First-principles data

## 2H-VS2
r2SCAN+rVV10 results
remark: other calculations of this phase find no net moment
magnetic moment: 0.98 μB per formula unit

## Na4Ga3Ge3O12(OH) (R3c)
r2SCAN meta-GGA results
magnetic moment: 0.00 μB per formula unit

## LiNi2Al (Fm-3m)
r2SCAN+rVV10 results
magnetic moment: 0.31 μB per formula unit

## BPH (Cm)
r2SCAN meta-GGA results
magnetic moment: 0.00 μB per formula unit

## Pt2Cu3Al3 (Pn-3m)
r2SCAN meta-GGA results
magnetic moment: 0.00 μB per formula unit

## anatase TiO2
r2SCAN+U results
magnetic moment: 0.00 μB per formula unit

## Ag2Ba9As2S7 (R3m)
DFT (PBE) results
magnetic moment: 0.00 μB per formula unit

## MnFe2PtPd8 (Pmm2)
DFT (PBEsol) results
remark: another spin order may be lower
magnetic moment: 13.29 μB per formula unit

## Fe2Rh3Pt4 (C2/m)
r2SCAN meta-GGA results
magnetic moment: 0.00 μB per formula unit

## Cd16Ge15RuN32 (P1)
r2SCANh results
magnetic moment: 0.00 μB per formula unit

## tetragonal Heusler MnRh2Sb
BLYP results
magnetic moment: 4.25 μB per formula unit

## MnPd2Al4 (R-3m)
r2SCAN+rVV10 results
remark: other calculations of this phase find no net moment
magnetic moment: 3.50 μB per formula unit

## CoP2O6 (C2/c)
DFT (PBEsol) results
remark: other calculations of this phase find no net moment
magnetic moment: 3.00 μB per formula unit

## CoNi4Cu3 (Cmmm)
r2SCAN meta-GGA results
remark: another spin order may be lower
magnetic moment: 4.23 μB per formula unit

## YFe2Ga3 (Cmcm)
r2SCAN meta-GGA results
magnetic moment: 0.00 μB per formula unit

## Ba2CrSi2O8 (P4bm)
WC results
remark: another spin order may be lower
magnetic moment: 2.00 μB per formula unit

## NaTlBi (Pnma)
r2SCAN+rVV10 results
magnetic moment: 0.00 μB per formula unit

## MgZn4Se5 (I-4)
r2SCAN+rVV10 results
magnetic moment: 0.00 μB per formula unit

## Ti13Cr8Al9 (R3m)
DFT (PBE) results
remark: another spin order may be lower
magnetic moment: 16.2 μB per formula unit

## CoCu7Al2 (Pm)
DFT (PBEsol) results
remark: another spin order may be lower
magnetic moment: 0.85 μB per formula unit

## Fe3NiO (Pm-3m)
r2SCAN meta-GGA results
remark: another spin order may be lower
magnetic moment: 8.10 μB per formula unit

## NaZrReH6 (R3m)
r2SCAN meta-GGA results
magnetic moment: 0.00 μB per formula unit

## Ca3InN3 (P63/m)
r2SCAN meta-GGA results
magnetic moment: 0.00 μB per formula unit

## MgMnRhSn (I-4m2)
r2SCAN meta-GGA results
magnetic moment: 4.11 μB per formula unit

## Ti2V3O10 (Pmn21)
r2SCAN+U results
remark: the magnetic order is undecided
magnetic moment: 0.00 μB per formula unit

## 1T-SiS2
r2SCAN meta-GGA results
magnetic moment: 0.00 μB per formula unit

## Fe4Ni (C2/m)
DFT (PBE) results
remark: other calculations of this phase find no net moment
magnetic moment: 10.88 μB per formula unit

## NiSi4 (P-3m1)
r2SCAN meta-GGA results
magnetic moment: 0.00 μB per formula unit

## MnFeCo4Ga2 (P4/mmm)
DFT (PBEsol) results
remark: another spin order may be lower
magnetic moment: 9.12 μB per formula unit

## MgTcB4 (Cmmm)
r2SCAN meta-GGA results
magnetic moment: 0.00 μB per formula unit

## CuMnVSe4 (P4122)
r2SCAN+rVV10 results
magnetic moment: 5.00 μB per formula unit

## Fe5Pt (R-3m)
r2SCAN meta-GGA results
remark: not the ground state
magnetic moment: 14.90 μB per formula unit